{"compound": "TaWO5", "space_group": "C2/c, no. 15", "method": "GAM", "remark": "doubtful: it relaxed to a cell whose proportions differ from the given one's by over 8%", "cell volume [Å³]": 351.3, "number of atoms in the cell": 28}
{"compound": "HfCrRuAl", "space_group": "F-43m", "method": "MACE-MPA-0 (machine-learned potential)", "volume of the unit cell [Å³]": 247.9, "number of formula units Z": 4, "volume per atom [Å³]": 15.49}
{"compound": "KMnSb", "space_group": "P4/nmm, no. 129", "method": "PET-OMat-S (machine-learned potential)", "unit cell volume (Z = 2) [Å³]": 185.4}
{"compound": "Cu2SeI", "space_group": "P-3m1", "method": "r²SCAN", "unit cell volume [Å³]": 187.8, "number of atoms in the cell": 8, "volume per atom [Å³]": 23.47}
{"compound": "Heusler MgPd2In", "method": "PET-OMat-S (machine-learned potential)", "cell volume [Å³]": 273.6, "number of formula units Z": 4, "volume per atom [Å³]": 17.10}
{"compound": "CsPbI3", "space_group": "Cmcm", "method": "MACE-MPA-0 (machine-learned potential)", "unit cell volume (Z = 4) [Å³]": 977.6}
{"compound": "CaRuIr2Ga4", "space_group": "R-3m, no. 166", "method": "r²SCAN", "volume of the conventional unit cell (hexagonal axes, Z = 3) [Å³]": 401.5}
{"compound": "BaBeSi2O6", "space_group": "P21/c, no. 14", "method": "r²SCAN", "cell volume V (Z = 4) [Å³]": 539.2}
{"compound": "Ga3PAs2", "space_group": "P63mc, no. 186", "method": "PET-OMat-S+D3(BJ) (machine-learned potential)", "volume of the conventional unit cell (Z = 2) [Å³]": 264.0, "volume per atom [Å³]": 22.00}
{"compound": "Ti2Sn", "space_group": "P63/mmc, no. 194", "method": "optB88-vdW", "unit cell volume [Å³]": 109.3, "number of atoms in the cell": 6}
{"compound": "FeNiB2", "space_group": "Pmc21, no. 26", "method": "PBE", "cell volume [Å³]": 63.20, "number of formula units Z": 2}
{"compound": "NbPt", "space_group": "Pmma, no. 51", "method": "r²SCAN", "unit cell volume [Å³]": 64.89, "number of formula units Z": 2, "volume per atom [Å³]": 16.22}